Calculated properties

Task: estimate the r2SCAN meta-GGA result for La3Fe4Al2 (C2/m, No. 12).
Answer: avg. Bader vol. (La) 25.1 Å³, avg. Bader vol. (Fe) 21.7 Å³ and avg. Bader vol. (Al) 16.9 Å³

Task: estimate the r²SCAN+U result for Sr6Ni5O15 (R32, No. 155).
Answer: avg. Bader vol. (Sr) 16.0 Å³, avg. Bader vol. (Ni) 7.4 Å³ and avg. Bader vol. (O) 12.6 Å³

Q: What does r²SCAN+U give for Mg14FeCrO16 (Pmmm, No. 47)?
A: The avg. Bader vol. (Mg) is 4.5 Å³, the avg. Bader vol. (Fe) is 9.1 Å³, the avg. Bader vol. (Cr) is 9.2 Å³ and the avg. Bader vol. (O) is 13.9 Å³.

Q: What does r²SCAN+U give for Be2FeF6 (C2/c, No. 15)?
A: The avg. Bader vol. (Be) is 1.3 Å³, the avg. Bader vol. (Fe) is 9.8 Å³ and the avg. Bader vol. (F) is 14.7 Å³.

Q: What does r2SCAN meta-GGA give for Y3MgIr2PdZn2 (Amm2, No. 38)?
A: The avg. Bader vol. (Y) is 15.1 Å³, the avg. Bader vol. (Mg) is 6.9 Å³, the avg. Bader vol. (Ir) is 31.2 Å³, the avg. Bader vol. (Pd) is 27.4 Å³ and the avg. Bader vol. (Zn) is 17.1 Å³.

Task: estimate the r2SCAN meta-GGA result for LaMgGa (Pnma, No. 62).
Answer: avg. Bader vol. (La) 25.5 Å³, avg. Bader vol. (Mg) 13.6 Å³ and avg. Bader vol. (Ga) 37.5 Å³

Q: What does r2SCAN meta-GGA give for Sc8Ni2Au (C2/m, No. 12)?
A: The avg. Bader vol. (Sc) is 17.0 Å³, the avg. Bader vol. (Ni) is 28.3 Å³ and the avg. Bader vol. (Au) is 35.9 Å³.

Q: What does r²SCAN+rVV10 give for Ca2SnAs2 (P4/mbm, No. 127)?
A: The avg. Bader vol. (Ca) is 14.0 Å³, the avg. Bader vol. (Sn) is 30.2 Å³ and the avg. Bader vol. (As) is 31.6 Å³.

Task: estimate the r2SCAN meta-GGA result for Y5Cu4Zn (P4/mmm, No. 123).
Answer: avg. Bader vol. (Y) 16.9 Å³, avg. Bader vol. (Cu) 25.1 Å³ and avg. Bader vol. (Zn) 26.5 Å³

Task: estimate the r2SCAN meta-GGA result for V2MnCoIr2Ga2 (P-4m2, No. 115).
Answer: avg. Bader vol. (V) 9.6 Å³, avg. Bader vol. (Mn) 11.4 Å³, avg. Bader vol. (Co) 12.0 Å³, avg. Bader vol. (Ir) 20.4 Å³ and avg. Bader vol. (Ga) 11.6 Å³

Q: What does r²SCAN+rVV10 give for RbYSnTe3 (P2_1/m, No. 11)?
A: The avg. Bader vol. (Rb) is 29.8 Å³, the avg. Bader vol. (Y) is 16.4 Å³, the avg. Bader vol. (Sn) is 27.4 Å³ and the avg. Bader vol. (Te) is 49.3 Å³.

Task: estimate the r2SCAN meta-GGA result for Na4Ce3MnS8 (R-3m).
Answer: avg. Bader vol. (Na) 9.5 Å³, avg. Bader vol. (Ce) 19.3 Å³, avg. Bader vol. (Mn) 12.9 Å³ and avg. Bader vol. (S) 33.0 Å³

Task: estimate the r²SCAN+U+rVV10 result for CsTlCuCl4 (P2_1/m, No. 11).
Answer: avg. Bader vol. (Cs) 37.7 Å³, avg. Bader vol. (Tl) 29.8 Å³, avg. Bader vol. (Cu) 12.2 Å³ and avg. Bader vol. (Cl) 31.0 Å³

Task: estimate the r2SCAN meta-GGA result for Ba3B6O11(OH)2 (Pc, No. 7).
Answer: avg. Bader vol. (Ba) 24.5 Å³, avg. Bader vol. (H) 1.6 Å³, avg. Bader vol. (B) 1.3 Å³ and avg. Bader vol. (O) 14.8 Å³

Q: What does r2SCAN meta-GGA give for MnPd2Cu5 (Pbam, No. 55)?
A: The avg. Bader vol. (Mn) is 10.8 Å³, the avg. Bader vol. (Pd) is 16.3 Å³ and the avg. Bader vol. (Cu) is 11.8 Å³.

Q: What does r2SCAN meta-GGA give for Ti8NbMo2 (C2/m, No. 12)?
A: The avg. Bader vol. (Ti) is 13.7 Å³, the avg. Bader vol. (Nb) is 26.1 Å³ and the avg. Bader vol. (Mo) is 25.1 Å³.

Q: What does r2SCAN meta-GGA give for PbGd2Si2S8 (Cc)?
A: The avg. Bader vol. (Pb) is 25.3 Å³, the avg. Bader vol. (Gd) is 17.2 Å³, the avg. Bader vol. (Si) is 5.3 Å³ and the avg. Bader vol. (S) is 29.0 Å³.

Task: estimate the r²SCAN+rVV10 result for PdVTe4 (Cm, No. 8).
Answer: avg. Bader vol. (Pd) 17.9 Å³, avg. Bader vol. (V) 11.2 Å³ and avg. Bader vol. (Te) 31.2 Å³

Q: What does r2SCAN meta-GGA give for La4Zn3 (R-3m)?
A: The avg. Bader vol. (La) is 28.8 Å³ and the avg. Bader vol. (Zn) is 29.1 Å³.

Task: estimate the r2SCAN meta-GGA result for Hf5BN4 (I4/m, No. 87).
Answer: avg. Bader vol. (Hf) 11.3 Å³, avg. Bader vol. (B) 14.3 Å³ and avg. Bader vol. (N) 12.4 Å³

Task: estimate the r²SCAN+rVV10 result for Sr2AuAs (Fm-3m, No. 225).
Answer: avg. Bader vol. (Sr) 19.1 Å³, avg. Bader vol. (Au) 33.5 Å³ and avg. Bader vol. (As) 36.4 Å³

Task: estimate the r²SCAN+rVV10 result for Cs2S (Pnma).
Answer: avg. Bader vol. (Cs) 37.9 Å³ and avg. Bader vol. (S) 41.1 Å³

Q: What does r²SCAN+rVV10 give for C12H20MnN6O8S2 (C2/m, No. 12)?
A: The avg. Bader vol. (Mn) is 10.0 Å³, the avg. Bader vol. (C) is 10.0 Å³, the avg. Bader vol. (O) is 16.9 Å³, the avg. Bader vol. (N) is 12.6 Å³, the avg. Bader vol. (H) is 4.3 Å³ and the avg. Bader vol. (S) is 32.0 Å³.

Task: estimate the r2SCAN meta-GGA result for SrPdAsO6 (P312, No. 149).
Answer: avg. Bader vol. (Sr) 17.6 Å³, avg. Bader vol. (Pd) 10.7 Å³, avg. Bader vol. (As) 5.8 Å³ and avg. Bader vol. (O) 14.1 Å³